DFT results

PET-OMAD-S (machine-learned potential) predicts that the titanium molybdenum boride TiMo₃B₄ (space group Pmm2) has a lowest q = 0 optical phonon frequency ν_opt (minus sign if imaginary) of 149.0 cm-1.
vdW-DF2 predicts that intermetallic TiPtPd₂ (space group P4/mmm) (using the HfPtPd₂ cell parameters) has a lowest q = 0 optical phonon frequency ν_opt (minus sign if imaginary) of 48.72 cm-1.